Formula & Symmetry & Method & Remark & E$_{form}$ [eV atom⁻¹] & experiment \\
\hline
DyPdGa2 & Cmcm & r2SCAN & - & -0.87 & - \\
monoclinic AgLi$_{2}$PaSe$_{4}$ & P2/m & r2SCAN & - & -1.23 & - \\
orthorhombic AgAsSe & Pnma & r2SCAN+rVV10 & - & -0.06 & - \\
orthorhombic calcium carbonate (CaCO$_{3}$) & Ama2 & r2SCAN & - & -2.39 & CaCO3 (R-3c): formation enthalpy -1206.9 kJ/mol (298 K) \\
rhombohedral Br$_{4}$FLi$_{5}$ & R-3m & LAK & doubtful: it includes the strain energy of another functional's geometry & -2.01 & - \\
orthorhombic Al$_{5}$FePdSr & Imm2 & r2SCAN+rVV10 & - & -0.40 & - \\
Ni6ZnGe & P-6m2 & r2SCAN & - & -0.16 & - \\
monoclinic S$_{3}$Sc$_{2}$Se$_{3}$Zr$_{2}$ & Pm & BEEF-vdW & - & -1.62 & - \\
monoclinic aluminum bromide (AlBr$_{3}$) & P2$_{1}$/c & BEEF-vdW, with its ensemble's spread & - & -1.14 & formation enthalpy -125.8 kcal/mol (298 K) \\
Na3TlBi2Se6 & C2/m & r2SCAN+rVV10 & - & -0.79 & - \\
orthorhombic MgP$_{2}$ & Cmce & r2SCAN & - & -0.47 & - \\
trigonal calcium metatantalate (CaTa$_{2}$O$_{6}$) & P-31m & r2SCANh & - & -3.26 & - \\
RbScPuCl6 & P-31c & r2SCAN+rVV10 & - & -2.40 & - \\
rhombohedral AsSYZn & R-3m & r2SCAN & - & -1.33 & - \\
monoclinic LaLuO$_{7}$Si$_{2}$ & C2 & AM05 & doubtful: it includes the strain energy of another functional's geometry & -3.30 & - \\
RhKHF₆ & P1, triclinic & r2SCAN & - & -2.05 & - \\